Calculated properties

In the lab, O2SY2 (P-3m1) shows a density of 4.9 g/cm³ (Tb-activated phosphor). With HSE06, we obtain for trigonal O$_2$SY$_2$ a calculated direct gap E$_g$^dir of 4.38 eV, a ρ$_{calc}$ of 4.92 g cm⁻³ and an energy relative to competing phases of -96 meV/atom.

Calculations on CdIn$_2$Se$_4$ (I$\bar{4}$2m, no. 121) with r²SCAN+rVV10 yield a K$_0$ of 35 GPa.

With r2SCAN, we obtain for Ag$_2$AuK$_2$ (Immm, no. 71) a bulk resistivity times mean free path along the axis where the product is largest of 43.8 ×10⁻¹⁶ Ω m².

With r2SCAN, we obtain for AuO$_8$P$_2$Ru (P$\bar{1}$, no. 2) a magnetization M of 0.00 μB per atom.

With r²SCAN with HSE06 band edges, we obtain for C on O's site in SiO2 (I-42d) (in the growth that favours it most) a defect formation energy of the +2 charge state for E$_F$ at the valence band edge of 2.31 eV, a defect formation energy of the +1 charge state for E$_F$ at the valence band edge of 2.58 eV, a defect formation energy of the 0 charge state for E$_F$ at the valence band edge of 3.95 eV, a defect formation energy of the -1 charge state for E$_F$ at the valence band edge of 9.36 eV and a defect formation energy of the -2 charge state for E$_F$ at the valence band edge of 17.05 eV.

Calculations on O$_4$TiV (Pmn2$_1$, no. 31) with r²SCAN+U yield a maximum phonon frequency of 885 1/cm, a highest Γ-point LO phonon wavenumber of 873 1/cm, a mean phonon frequency of 400 1/cm, a Debye temperature from the mean phonon frequency of 767 K, a largest gap in the phonon spectrum of 0 1/cm and a ZPVE of 74.4 meV/atom.

Calculations on O$_4$TaY (I4$_1$/amd, no. 141) with r²SCAN+rVV10 yield a magnetization M of 0.00 μB per atom.

With r2SCAN, we obtain for Ag$_6$CuPd$_2$ (C2/m, no. 12) a K$_0$ of 123 GPa.

With r²SCAN+rVV10, we obtain for La$_6$PSb$_2$Se$_3$ (C2/m, no. 12) an elastic shear modulus of 37.9 GPa, a tensile modulus of 95.8 GPa, a Poisson's ratio (μ) of 0.26, a ρ$_{calc}$ of 6.15 g cm⁻³, a bulk modulus of 67.7 GPa and an A^U of 1.6.

With r2SCAN, we obtain for GaNSc$_2$V (P4/mmm, no. 123) a mean Bader basin volume V$_{Bader}$ of Sc of 10.9 Å^3, a mean Bader basin volume V$_{Bader}$ of V of 13.9 Å^3, a mean Bader basin volume V$_{Bader}$ of Ga of 28.6 Å^3 and a mean Bader basin volume V$_{Bader}$ of N of 12.6 Å^3.

With r2SCAN, we obtain for AlAuCa (Pnma, no. 62) an occupation n_5d per Au atom of 9.7, an occupied Au 5d band center relative to the Fermi level of -5.30 eV, an occupation n_3p per Al atom of 2.8 and an occupied Al 3p band center relative to the Fermi level of -2.65 eV.

With r²SCAN+U, we obtain for Ba$_2$FeInO$_6$ (P4/mmm, no. 123) a net magnetization of 0.32 T and a P(E$_F$) of -40 %.

Calculations on LaRu2AlC (Cmcm) with r2SCAN yield a V$_{zz}$(C) of -2.95 ×10²¹ V/m² and an asymmetry parameter of the electric field gradient at C of 0.12.

Calculations on BiTe$_3$Zr$_4$ (Pmmn, no. 59) with r²SCAN+rVV10 yield a DOS(E$_F$) (with SOC) of 0.60 per eV per atom.

With HSE06 + spin-orbit coupling, we obtain for Ga0.4375In0.5625As/GaSb0.5625As0.4375, pseudomorphic on GaSb0.5625As0.4375(110) a conduction band offset of the second layer with respect to the first layer of 0.506 eV, a valence band offset of the first layer with respect to the second layer of -0.413 eV, a calculated band gap E$_g$ of the first layer of 0.570 eV and a calculated band gap E$_g$ of the second layer of 0.663 eV.

Calculations on AgLuSn(10$\bar{1}$0) surface (P$\bar{6}$2m, no. 189) (Ag-terminated, with AgLuSn beneath) with r2SCAN yield a WF of 4.36 eV.